Computed values

## Mo3WO8 (Pm-3m)
r2SCAN results
remark: doubtful: the cell and its end members may not have kept one structure
energy of mixing from MoO2 and WO2 in the Fm-3m structure: -64.47 meV/atom